Computed values

| formula | symmetry | theory | remark | result |
|---|---|---|---|---|
| C2H3AuClN | P21/m | DFT (LDA) | - | volume of the conventional unit cell 191.0 Å³; number of atoms in the cell 16; volume per atom 11.94 Å³ |
| InCrO3 | R-3 | r²SCAN+U | - | conventional cell volume (hexagonal axes, 30 atoms) 336.3 Å³; volume per atom 11.21 Å³ |
| B2 Mo1 O6 | Pmn21 | DFT-HSE06 | - | unit cell volume (Z = 2) 234.9 Å³ |
| Ag2 Cd1 Se4 Si1 | I-42m | HSE06+D3 | - | cell volume V 394.6 Å³; number of atoms in the cell 16 |
| Al1 As1 Ga1 In2 Sb3 | Amm2 | AM05 | - | conventional cell volume 482.4 Å³; number of atoms in the cell 16; volume per atom 30.15 Å³ |
| Cl3 F1 Pd1 | Cm | DFT-PBEsol | - | volume of the conventional unit cell (20 atoms) 390.2 Å³ |
| SrFe2As2 | I4/mmm | r²SCAN+D4 | - | volume of the unit cell (Z = 2) 197.2 Å³ |
| Fe5 Sc4 Zr1 | P4/mmm | DFT (LDA) | - | unit cell volume 141.7 Å³; number of formula units Z 1; volume per atom 14.17 Å³ |
| D019 Fe3Ga | - | HISS | doubtful | conventional cell volume (8 atoms) 106.0 Å³; volume per atom 13.25 Å³ |
| As1 Cd1 P1 Si1 | Cc | DFT-HSE06 | - | unit-cell volume (16 atoms) 360.8 Å³ |
| Li1 Mg1 O4 V1 | Cmcm | PBE+U | - | unit-cell volume 310.2 Å³; number of formula units Z 4; volume per atom 11.08 Å³ |
| Ga2 La1 | I41/amd | DFT-r2SCAN | - | unit cell volume (Z = 4) 285.5 Å³ |
| Ir2SiB2 | I4/mmm | DFT-PBE | - | cell volume 112.5 Å³; number of atoms in the cell 10 |
| Ge3 S4 Sn1 | Pmmm | DFT-PBEsol | - | cell volume (8 atoms) 161.8 Å³; volume per atom 20.23 Å³ |
| Bi3 Ga3 Se5 Te1 | Cm | DFT-r2SCAN | - | volume of the conventional unit cell 654.9 Å³; number of atoms in the cell 24 |
| Ca6ZrSe2S6 | Fm-3m | rev-vdW-DF2 | - | unit-cell volume 1480 Å³; number of atoms in the cell 60; volume per atom 24.67 Å³ |
| C3 Ge1 Si5 Sn1 | Cm | DFT-PBEsol | - | cell volume V (20 atoms) 301.0 Å³; volume per atom 15.05 Å³ |
| B1 Cu11 Hg6 Sn5 Te24 Zn1 | P1 | DFT-r2SCAN | - | unit-cell volume (Z = 1) 1420 Å³; volume per atom 29.58 Å³ |
| As1 Li2 Mn1 O6 | C2 | r²SCAN+U | - | unit cell volume 196.6 Å³; number of atoms in the cell 20; volume per atom 9.830 Å³ |
| La2Zn5Sn3 | P-4m2 | DFT-PBEsol | - | unit cell volume 220.4 Å³; number of formula units Z 1 |
| marcasite-type FeSe2 | Pnnm | DFT (LDA) | doubtful | conventional cell volume 96.77 Å³; number of formula units Z 2 |
| Fe1 N4 Ru1 | P21212 | HSEsol | - | volume of the conventional unit cell 95.81 Å³; number of atoms in the cell 12 |
| Ag1 O2 Y1 | P63/mmc | PET-OMAD-S (machine-learned potential) | - | cell volume 129.1 Å³; number of formula units Z 2; volume per atom 16.14 Å³ |
| H4 Pd1 Sr2 | I4/mmm | DFT-r2SCAN | - | cell volume 210.0 Å³; number of atoms in the cell 14 |
| C1 Pt3 Te1 | R-3 | r²SCAN+rVV10 | - | unit cell volume (hexagonal axes) 507.3 Å³; number of atoms in the cell 30 |
| o-MoRuP | - | r²SCAN+rVV10 | - | volume of the unit cell 160.8 Å³; number of atoms in the cell 12 |
| C18H12Cl4 | P-1 | r²SCAN+rVV10 | - | conventional cell volume (Z = 1) 393.0 Å³ |
| Bi1 O1 S2 Sb1 | P4/nmm | MACE-MPA-0+D3(BJ) (machine-learned potential) | - | volume of the unit cell (10 atoms) 207.7 Å³ |
| cyanospinel dipotassium tetracyanozincate | - | revPBE+D3 | - | cell volume V 2038 Å³; number of atoms in the cell 88; volume per atom 23.16 Å³ |
| O4 Ta1 Ti1 | P2/c | optB88-vdW | - | unit cell volume 135.5 Å³; number of formula units Z 2; volume per atom 11.29 Å³ |
| Au4 Cu2 Pd3 Sb3 | P3m1 | DFT-r2SCAN | - | unit-cell volume 244.5 Å³; number of atoms in the cell 12; volume per atom 20.38 Å³ |
| Co1 Fe3 Ni8 | Pmmm | DFT-PBEsol | - | volume of the conventional unit cell 127.0 Å³; number of formula units Z 1; volume per atom 10.58 Å³ |